According to r2SCAN, Ba3SrMg2Si4O14 (Cm) has a largest longitudinal piezoelectric stress constant of 0.12 C/m², a max. longitudinal piezo coefficient d of 0.9 pC/N, a max. piezo charge constant d (shear mode) of 2.8 pC/N, a magnitude of the piezoelectric charge constant under hydrostatic pressure of 0.8 pC/N, an effective g33 along the optimum direction of 13.3 mV m/N and a maximum piezoelectric coupling k² for the thickness mode of 0.2 %.
At the SevenNet-l3i5 (machine-learned potential) level, Mo2Ru3Al (Cmmm) shows a formation energy of -0.20 eV atom⁻¹.
At the r²SCAN+rVV10 level, cubic AgSbF₆(110) covered by tetragonal Nb₄O₅(100) shows a d_min (film–substrate) of 2.00 Å and a potential step due to the interface dipole of -1.54 eV.
At the PBE+D3 level, Ta (Im-3m) shows an isotropic shear modulus of 71.3 GPa, an orientation-averaged Young's modulus of 192 GPa, an orientation-averaged Poisson's ratio of 0.345, an elastic stiffness c11 of 284 GPa, an elastic stiffness c12 of 168 GPa and an elastic stiffness c13 of 168 GPa. Experimentally, it has a shear modulus of 69.04 GPa (averaged experimental value referred to 0 K), a Young's modulus of 186 GPa (wire), a Poisson's ratio of 0.35 (annealed), a C11 of 267 GPa (bcc) and a C12 of 154.46 GPa (cubic, single crystal, 298 K).